Calculated properties

Rh2Sn (space group Pnma) was studied in r2SCAN meta-GGA, where its isochoric heat capacity (50 K) equals 24.3 J/(mol K), its isochoric heat capacity (100 K) equals 51.9 J/(mol K), its isochoric heat capacity (200 K) equals 67.5 J/(mol K), its isochoric heat capacity (298 K) equals 71.4 J/(mol K), its isochoric heat capacity (600 K) equals 74.1 J/(mol K) and its isochoric heat capacity (1000 K) equals 74.4 J/(mol K).
CaCu5-type Pt5Sr was studied in r2SCAN meta-GGA, where its isochoric heat capacity (50 K) equals 69.0 J/(mol K), its isochoric heat capacity (100 K) equals 117.0 J/(mol K), its isochoric heat capacity (200 K) equals 139.8 J/(mol K), its isochoric heat capacity (298 K) equals 145.2 J/(mol K), its isochoric heat capacity (600 K) equals 148.8 J/(mol K) and its isochoric heat capacity (1000 K) equals 149.4 J/(mol K).
Within r2SCAN+rVV10, CrNbS5 (space group P21/m) is found to have an isochoric heat capacity (50 K) of 23.8 J/(mol K), an isochoric heat capacity (100 K) of 72.8 J/(mol K), an isochoric heat capacity (200 K) of 131.6 J/(mol K), an isochoric heat capacity (298 K) of 152.6 J/(mol K), an isochoric heat capacity (600 K) of 168.7 J/(mol K) and an isochoric heat capacity (1000 K) of 172.2 J/(mol K).
Within r2SCAN meta-GGA, Zr3AlN (space group Cmcm) is found to have an isochoric heat capacity (50 K) of 18.0 J/(mol K), an isochoric heat capacity (100 K) of 55.5 J/(mol K), an isochoric heat capacity (200 K) of 94.0 J/(mol K), an isochoric heat capacity (298 K) of 108.5 J/(mol K), an isochoric heat capacity (600 K) of 120.0 J/(mol K) and an isochoric heat capacity (1000 K) of 123.0 J/(mol K).
Within r2SCAN meta-GGA, orthorhombic Cl2O2U (space group No. 62) is found to have an isochoric heat capacity (50 K) of 34.0 J/(mol K), an isochoric heat capacity (100 K) of 67.5 J/(mol K), an isochoric heat capacity (200 K) of 95.5 J/(mol K), an isochoric heat capacity (298 K) of 106.0 J/(mol K), an isochoric heat capacity (600 K) of 118.0 J/(mol K) and an isochoric heat capacity (1000 K) of 122.0 J/(mol K). When Cl2O2U (Pnma) is measured, the heat capacity is 107.9 J/(mol K) (298.15 K).
Within r2SCAN meta-GGA, hexagonal F2Gd2OSe (space group No. 176) is found to have an isochoric heat capacity (50 K) of 31.2 J/(mol K), an isochoric heat capacity (100 K) of 74.4 J/(mol K), an isochoric heat capacity (200 K) of 117.0 J/(mol K), an isochoric heat capacity (298 K) of 132.6 J/(mol K), an isochoric heat capacity (600 K) of 145.2 J/(mol K) and an isochoric heat capacity (1000 K) of 148.2 J/(mol K).
Within r2SCAN+rVV10, rhombohedral AlGeTe (space group No. 166) is found to have an isochoric heat capacity (50 K) of 24.3 J/(mol K), an isochoric heat capacity (100 K) of 43.5 J/(mol K), an isochoric heat capacity (200 K) of 62.1 J/(mol K), an isochoric heat capacity (298 K) of 68.4 J/(mol K), an isochoric heat capacity (600 K) of 73.2 J/(mol K) and an isochoric heat capacity (1000 K) of 74.1 J/(mol K).
Within r2SCAN+rVV10, cubic Cl3FrYb (space group No. 221) is found to have an isochoric heat capacity (50 K) of 70.0 J/(mol K), an isochoric heat capacity (100 K) of 99.5 J/(mol K), an isochoric heat capacity (200 K) of 116.5 J/(mol K), an isochoric heat capacity (298 K) of 120.5 J/(mol K), an isochoric heat capacity (600 K) of 123.5 J/(mol K) and an isochoric heat capacity (1000 K) of 124.5 J/(mol K).
Within r2SCAN meta-GGA, tetragonal In8La2Rh (space group No. 123) is found to have an isochoric heat capacity (50 K) of 144 J/(mol K), an isochoric heat capacity (100 K) of 227 J/(mol K), an isochoric heat capacity (200 K) of 261 J/(mol K), an isochoric heat capacity (298 K) of 268 J/(mol K), an isochoric heat capacity (600 K) of 273 J/(mol K) and an isochoric heat capacity (1000 K) of 274 J/(mol K).
Hf2ZrNi4Sb4 (space group I-42m) was studied in r2SCAN meta-GGA, where its isochoric heat capacity (50 K) equals 70 J/(mol K), its isochoric heat capacity (100 K) equals 173 J/(mol K), its isochoric heat capacity (200 K) equals 241 J/(mol K), its isochoric heat capacity (298 K) equals 258 J/(mol K), its isochoric heat capacity (600 K) equals 271 J/(mol K) and its isochoric heat capacity (1000 K) equals 273 J/(mol K).
trigonal AsClTe (space group No. 156) was studied in r2SCAN+rVV10, where its isochoric heat capacity (50 K) equals 32.1 J/(mol K), its isochoric heat capacity (100 K) equals 56.7 J/(mol K), its isochoric heat capacity (200 K) equals 69.3 J/(mol K), its isochoric heat capacity (298 K) equals 72.3 J/(mol K), its isochoric heat capacity (600 K) equals 74.1 J/(mol K) and its isochoric heat capacity (1000 K) equals 74.7 J/(mol K).
Within r2SCAN meta-GGA, tetragonal Br2CO3Pb2 (space group No. 127) is found to have an isochoric heat capacity (50 K) of 82.4 J/(mol K), an isochoric heat capacity (100 K) of 120.0 J/(mol K), an isochoric heat capacity (200 K) of 144.0 J/(mol K), an isochoric heat capacity (298 K) of 156.8 J/(mol K), an isochoric heat capacity (600 K) of 179.2 J/(mol K) and an isochoric heat capacity (1000 K) of 190.4 J/(mol K).
Within r2SCAN meta-GGA, trigonal O6RuSrV (space group No. 143) is found to have an isochoric heat capacity (50 K) of 29.7 J/(mol K), an isochoric heat capacity (100 K) of 72.0 J/(mol K), an isochoric heat capacity (200 K) of 134.1 J/(mol K), an isochoric heat capacity (298 K) of 169.2 J/(mol K), an isochoric heat capacity (600 K) of 207.0 J/(mol K) and an isochoric heat capacity (1000 K) of 217.8 J/(mol K).
Within r2SCAN meta-GGA, half-Heusler BiMgNi (space group No. 216) is found to have an isochoric heat capacity (50 K) of 24.9 J/(mol K), an isochoric heat capacity (100 K) of 50.4 J/(mol K), an isochoric heat capacity (200 K) of 66.9 J/(mol K), an isochoric heat capacity (298 K) of 71.1 J/(mol K), an isochoric heat capacity (600 K) of 73.8 J/(mol K) and an isochoric heat capacity (1000 K) of 74.4 J/(mol K).
Sr2SmSbO6 (space group P21/c) was studied in r2SCAN meta-GGA, where its isochoric heat capacity (50 K) equals 42 J/(mol K), its isochoric heat capacity (100 K) equals 101 J/(mol K), its isochoric heat capacity (200 K) equals 170 J/(mol K), its isochoric heat capacity (298 K) equals 203 J/(mol K), its isochoric heat capacity (600 K) equals 235 J/(mol K) and its isochoric heat capacity (1000 K) equals 244 J/(mol K).
tetragonal As3RbZn4 (space group No. 123) was studied in r2SCAN meta-GGA, where its isochoric heat capacity (50 K) equals 91.2 J/(mol K), its isochoric heat capacity (100 K) equals 152.0 J/(mol K), its isochoric heat capacity (200 K) equals 184.8 J/(mol K), its isochoric heat capacity (298 K) equals 192.8 J/(mol K), its isochoric heat capacity (600 K) equals 197.6 J/(mol K) and its isochoric heat capacity (1000 K) equals 199.2 J/(mol K).
triclinic CoDy2O14S2Te2 (space group No. 2) was studied in r2SCAN+U, where its isochoric heat capacity (50 K) equals 76 J/(mol K), its isochoric heat capacity (100 K) equals 178 J/(mol K), its isochoric heat capacity (200 K) equals 300 J/(mol K), its isochoric heat capacity (298 K) equals 370 J/(mol K), its isochoric heat capacity (600 K) equals 464 J/(mol K) and its isochoric heat capacity (1000 K) equals 500 J/(mol K).
tetragonal AgInS4Zn2 (space group No. 121) was studied in r2SCAN meta-GGA, where its isochoric heat capacity (50 K) equals 60.8 J/(mol K), its isochoric heat capacity (100 K) equals 112.8 J/(mol K), its isochoric heat capacity (200 K) equals 165.6 J/(mol K), its isochoric heat capacity (298 K) equals 182.4 J/(mol K), its isochoric heat capacity (600 K) equals 195.2 J/(mol K) and its isochoric heat capacity (1000 K) equals 197.6 J/(mol K).
Within r2SCAN meta-GGA, wurtz-stannite Cu2MnSe4Si is found to have an isochoric heat capacity (50 K) of 66.4 J/(mol K), an isochoric heat capacity (100 K) of 126.4 J/(mol K), an isochoric heat capacity (200 K) of 172.0 J/(mol K), an isochoric heat capacity (298 K) of 185.6 J/(mol K), an isochoric heat capacity (600 K) of 196.0 J/(mol K) and an isochoric heat capacity (1000 K) of 198.4 J/(mol K).
Within r2SCAN meta-GGA, monoclinic Cu2MnS2Se2Sn (space group No. 5) is found to have an isochoric heat capacity (50 K) of 67.2 J/(mol K), an isochoric heat capacity (100 K) of 126.4 J/(mol K), an isochoric heat capacity (200 K) of 172.8 J/(mol K), an isochoric heat capacity (298 K) of 186.4 J/(mol K), an isochoric heat capacity (600 K) of 196.0 J/(mol K) and an isochoric heat capacity (1000 K) of 198.4 J/(mol K).
tetragonal AlBaGaTe4 (space group No. 125) was studied in r2SCAN+rVV10, where its isochoric heat capacity (50 K) equals 84.7 J/(mol K), its isochoric heat capacity (100 K) equals 130.2 J/(mol K), its isochoric heat capacity (200 K) equals 158.9 J/(mol K), its isochoric heat capacity (298 K) equals 166.6 J/(mol K), its isochoric heat capacity (600 K) equals 172.9 J/(mol K) and its isochoric heat capacity (1000 K) equals 173.6 J/(mol K).
Within r2SCAN meta-GGA, orthorhombic B3H12KSr (space group No. 33) is found to have an isochoric heat capacity (50 K) of 51 J/(mol K), an isochoric heat capacity (100 K) of 102 J/(mol K), an isochoric heat capacity (200 K) of 158 J/(mol K), an isochoric heat capacity (298 K) of 190 J/(mol K), an isochoric heat capacity (600 K) of 269 J/(mol K) and an isochoric heat capacity (1000 K) of 335 J/(mol K).
rhombohedral ordered Mg0.5Zn0.5Te0.5Se0.5 (space group No. 160) was studied in r2SCAN+rVV10, where its isochoric heat capacity (50 K) equals 17.4 J/(mol K), its isochoric heat capacity (100 K) equals 32.6 J/(mol K), its isochoric heat capacity (200 K) equals 43.8 J/(mol K), its isochoric heat capacity (298 K) equals 47.0 J/(mol K), its isochoric heat capacity (600 K) equals 49.2 J/(mol K) and its isochoric heat capacity (1000 K) equals 49.6 J/(mol K).
CuCN2 (space group Cmcm) was studied in r2SCAN+rVV10, where its isochoric heat capacity (50 K) equals 12.4 J/(mol K), its isochoric heat capacity (100 K) equals 30.4 J/(mol K), its isochoric heat capacity (200 K) equals 54.4 J/(mol K), its isochoric heat capacity (298 K) equals 66.8 J/(mol K), its isochoric heat capacity (600 K) equals 83.6 J/(mol K) and its isochoric heat capacity (1000 K) equals 91.6 J/(mol K).